First-principles data

UBa2Tl3S6 (C2/m) by r2SCAN+rVV10 → average partial charge on thallium by Bader partitioning 0.58 e, average partial charge on barium by Bader partitioning 1.48 e, average partial charge on uranium by Bader partitioning 2.16 e, average partial charge on sulfur by Bader partitioning -1.14 e
antiperovskite PbCa3O (Pm-3m) by r2SCAN → average partial charge on calcium by Bader partitioning 1.36 e, average partial charge on lead by Bader partitioning -2.52 e, average partial charge on oxygen by Bader partitioning -1.57 e
Sn2LaTe4 (Cmcm) by r2SCAN+rVV10 → average partial charge on lanthanum by Bader partitioning 1.70 e, average partial charge on tin by Bader partitioning 0.77 e, average partial charge on tellurium by Bader partitioning -0.81 e
SnLaCa (P4/nmm) by r2SCAN → average partial charge on calcium by Bader partitioning 1.20 e, average partial charge on lanthanum by Bader partitioning 1.17 e, average partial charge on tin by Bader partitioning -2.37 e
Rb6IF12 (R-3) by r2SCAN → average partial charge on rubidium by Bader partitioning 0.91 e, average partial charge on iodine by Bader partitioning 3.10 e, average partial charge on fluorine by Bader partitioning -0.71 e
Cu3Ni (I4/mmm) by r2SCAN → average partial charge on nickel by Bader partitioning -0.06 e, average partial charge on copper by Bader partitioning 0.02 e
Zr3Pt3ZnAl2 (Amm2) by r2SCAN → average partial charge on zirconium by Bader partitioning 1.74 e, average partial charge on platinum by Bader partitioning -2.82 e, average partial charge on zinc by Bader partitioning -0.04 e, average partial charge on aluminum by Bader partitioning 1.64 e
RhMg7 (R-3m) by r2SCAN → average partial charge on magnesium by Bader partitioning 0.83 e, average partial charge on rhodium by Bader partitioning -5.80 e
GaAg2Ca6 (Fmmm) by r2SCAN → average partial charge on calcium by Bader partitioning 1.17 e, average partial charge on silver by Bader partitioning -2.35 e, average partial charge on gallium by Bader partitioning -2.31 e
PtRh2Co (P4/mmm) by r2SCAN → average partial charge on cobalt by Bader partitioning 0.61 e, average partial charge on rhodium by Bader partitioning -0.05 e, average partial charge on platinum by Bader partitioning -0.50 e
BiPt2Te3 (P-3m1) by r2SCAN+rVV10 → average partial charge on bismuth by Bader partitioning 0.57 e, average partial charge on platinum by Bader partitioning -0.56 e, average partial charge on tellurium by Bader partitioning 0.18 e
La2Si (P-62m) by r2SCAN → average partial charge on lanthanum by Bader partitioning 0.96 e, average partial charge on silicon by Bader partitioning -1.92 e
SrLa2Ag3 (P4/mmm) by r2SCAN → average partial charge on strontium by Bader partitioning 1.28 e, average partial charge on lanthanum by Bader partitioning 1.33 e, average partial charge on silver by Bader partitioning -1.32 e
Zn7Ag5Ca (Imm2) by r2SCAN → average partial charge on calcium by Bader partitioning 1.43 e, average partial charge on silver by Bader partitioning -0.39 e, average partial charge on zinc by Bader partitioning 0.08 e
BiInO3 (C2/c) by r2SCAN → average partial charge on bismuth by Bader partitioning 1.87 e, average partial charge on indium by Bader partitioning 1.97 e, average partial charge on oxygen by Bader partitioning -1.28 e
Zn2Ag2Y (I4/mmm) by r2SCAN → average partial charge on yttrium by Bader partitioning 1.71 e, average partial charge on silver by Bader partitioning -0.49 e, average partial charge on zinc by Bader partitioning -0.36 e
SnGaZn11 (C2/m) by r2SCAN → average partial charge on zinc by Bader partitioning -0.01 e, average partial charge on gallium by Bader partitioning -0.18 e, average partial charge on tin by Bader partitioning 0.32 e
Zr3GeC2 (P6_3/mmc) by r2SCAN → average partial charge on zirconium by Bader partitioning 1.80 e, average partial charge on germanium by Bader partitioning -1.17 e, average partial charge on carbon by Bader partitioning -2.11 e
CrW5 (Cmmm) by r2SCAN → average partial charge on tungsten by Bader partitioning -0.07 e, average partial charge on chromium by Bader partitioning 0.35 e
SnPd2Te3 (P-3m1) by r2SCAN+rVV10 → average partial charge on palladium by Bader partitioning -0.30 e, average partial charge on tin by Bader partitioning 0.65 e, average partial charge on tellurium by Bader partitioning -0.02 e
In5Ir4Ni (P4/mmm) by r2SCAN → average partial charge on nickel by Bader partitioning -0.34 e, average partial charge on iridium by Bader partitioning -0.91 e, average partial charge on indium by Bader partitioning 0.80 e
Be2K2F7 (C2/m) by r2SCAN → average partial charge on potassium by Bader partitioning 0.92 e, average partial charge on beryllium by Bader partitioning 1.78 e, average partial charge on fluorine by Bader partitioning -0.77 e
Pt5WV4 (P4/mmm) by r2SCAN → average partial charge on vanadium by Bader partitioning 1.11 e, average partial charge on tungsten by Bader partitioning 0.87 e, average partial charge on platinum by Bader partitioning -1.06 e
Ti4CoTe8 (C2/m) by r2SCAN+rVV10 → average partial charge on cobalt by Bader partitioning 0.39 e, average partial charge on titanium by Bader partitioning 1.46 e, average partial charge on tellurium by Bader partitioning -0.78 e